Simulation summary

orthorhombic V2FeNi9 (Immm) | MACE-MPA-0 (machine-learned potential) | unit cell volume (Z = 2) 271.6 Å³ | volume per atom 11.32 Å³
In11Te16 (P-4m2) | r2SCAN+rVV10 | unit cell volume 906.4 Å³ | number of formula units Z 1
tetragonal Hf4AlBi2 (I4/mcm) | r²SCAN | unit cell volume 649.3 Å³ | number of atoms in the cell 28
Pb3Nb2HfO9 (P-3m1) | r²SCAN | unit cell volume (15 atoms) 204.3 Å³
Li2BeF4 (R-3) | GGA-PBEsol | unit cell volume (hexagonal axes) 1371 Å³ | number of atoms in the cell 126 | volume per atom 10.88 Å³
monoclinic BiInTe3 (P2_1/m) | r2SCAN+rVV10 | unit cell volume 390.5 Å³ | number of formula units Z 2
ThTe4 (I4/mmm) | rev-vdW-DF2 | unit cell volume 637.2 Å³ | number of formula units Z 4
orthorhombic ZrAl6 (Cmmm) | GGA-PBEsol | unit cell volume 467.0 Å³ | number of formula units Z 4